Computed values

DFT (PBEsol) gives the Mo-Co-Al compound MoCoAl10 (R-3) a unit cell volume (hexagonal axes, Z = 3) of 533.5 Å³.
mBEEF gives ZrSi3C4 (P-4m2) a unit cell volume (8 atoms) of 93.14 Å³ and a volume per atom of 11.64 Å³.
r2SCAN+rVV10 gives Mg2GeTeBr4 (R-3m) a unit cell volume (hexagonal axes, Z = 6) of 1313 Å³.
r2SCAN meta-GGA predicts that In4Al2N5P (P3m1) has a unit cell volume of 184.2 Å³ and a number of formula units Z of 1.
SevenNet-0 (machine-learned potential) predicts that Sr4Al2TaNbO12 (I4/mmm) has a unit cell volume of 497.4 Å³ and a number of formula units Z of 2.
PET-OMat-S (machine-learned potential) predicts that PbSiS3 (R3c) has a unit cell volume (hexagonal axes, 30 atoms) of 866.7 Å³.
DFT (PBEsol) gives the Ta-Ir compound TaIr3 (P63/mmc) a unit cell volume of 117.3 Å³, a number of formula units Z of 2 and a volume per atom of 14.66 Å³.
MACE-MPA-0 (machine-learned potential) predicts that beryllium calcium oxide (BeCaO2) (I-42d) has a unit cell volume of 167.2 Å³ and a number of atoms in the cell of 16.
r2SCAN meta-GGA gives barium lead technetium oxide (BaPbTc2O8) (C2/m) a unit cell volume (24 atoms) of 390.7 Å³.
r2SCAN meta-GGA gives Ce2MgNi2 (P4/mbm) a unit cell volume (Z = 2) of 203.5 Å³.
PET-OMat-S (machine-learned potential) predicts that cadmium manganese sulfide (CdMnS2) (C2/m) has a unit cell volume (Z = 2) of 154.3 Å³.
DFT (PBEsol) gives cinnabar CdTe (P3121) a unit cell volume (6 atoms) of 180.3 Å³.
r2SCAN meta-GGA predicts that orthorhombic CuSe2 has a unit cell volume of 117.1 Å³ and a number of formula units Z of 2.
DFT (PBEsol) gives beta-WB (Cmcm) a unit cell volume of 82.10 Å³ and a number of atoms in the cell of 8.
DFT (PBEsol) gives BaSrMgSi2O7 (P21) a unit cell volume of 345.7 Å³ and a number of formula units Z of 2.
r2SCAN+rVV10 gives the Rh-Pt-Sn-Bi compound Rh3Pt3Sn2Bi4 (C2/m) a unit cell volume of 500.6 Å³ and a number of formula units Z of 2.
r2SCAN+SOC gives Sn2GePb5 (Cmm2) a unit cell volume of 604.2 Å³, a number of atoms in the cell of 16 and a volume per atom of 37.76 Å³.
LAK gives Y3Sc2Al3O12 (Ia-3d) a unit cell volume (Z = 8) of 1915 Å³.
r2SCAN+rVV10 gives TaOAt2 (C2/m) a unit cell volume of 455.5 Å³ and a number of formula units Z of 4.
DFT (PBEsol) predicts that the Fe-Pt-Pd-Ni compound FePtPd6Ni8 (Cmmm) has a unit cell volume (Z = 2) of 398.3 Å³.
OFR2 gives palladium silicide (Pd3Si) (Pnma) a unit cell volume (16 atoms) of 229.0 Å³.
MACE-MPA-0 (machine-learned potential) predicts that strontium titanium oxide (SrTiO3) (P21/m) has a unit cell volume (Z = 2) of 165.5 Å³ and a volume per atom of 16.55 Å³.
r2SCAN meta-GGA gives zinc vanadium oxide (ZnV2O6) (P-1) a unit cell volume (18 atoms) of 439.6 Å³.
r2SCAN meta-GGA predicts that barium ruthenium oxide (BaRu2O8) (C2/m) has a unit cell volume (22 atoms) of 360.1 Å³.
rev-vdW-DF2 predicts that ScGe2SbTe5 (P3m1) has a unit cell volume of 262.1 Å³, a number of formula units Z of 1 and a volume per atom of 29.13 Å³.
rVV10 predicts that tetragonal FeTe (P4/nmm) has a unit cell volume of 93.12 Å³ and a number of atoms in the cell of 4.
DFT (PBEsol) gives CsCl-type MnHg a unit cell volume (Z = 1) of 33.80 Å³.
PET-MAD-S 1.6 (machine-learned potential) gives the Mg-La-Pd compound MgLaPd2 (R-3m) a unit cell volume (hexagonal axes, 12 atoms) of 259.2 Å³.
HSE06 hybrid DFT predicts that BaSrCu2S2F2 (P4mm) has a unit cell volume of 144.7 Å³ and a number of formula units Z of 1.
SevenNet-l3i5 (machine-learned potential) gives strontium aluminum niobium oxide (Sr3AlNbO7) (I4mm) a unit cell volume (24 atoms) of 328.3 Å³.
PBEsol+D3(BJ) predicts that AlBPSb (R3m) has a unit cell volume (hexagonal axes, 12 atoms) of 229.3 Å³.
MACE-MPA-0 (machine-learned potential) predicts that MoRu (P-6m2) has a unit cell volume of 29.78 Å³ and a number of atoms in the cell of 2.